Computed values

- tetragonal Cr2SiBi in No. 129: r²SCAN+rVV10 largest atomic moment 3.24 μB, magnetisation 0.00 T, size of the spin polarisation at Fermi level 0.00 %, lead of parallel spins over the best other order -97 meV per magnetic atom
- fcc Pt(111)/orthorhombic InGaN2(010) [wurtzite (10-10)] interface: r²SCAN+rVV10 (remark: this method failed a lab check: work of separation) work of separation 2.74 J/m²
- monoclinic MnSnO4 in No. 14, (11-1)-oriented surface: r²SCAN+U surface ionization energy 7.26 eV
- KLiWF6 in C2/c: r²SCAN+U magnetisation 0.17 T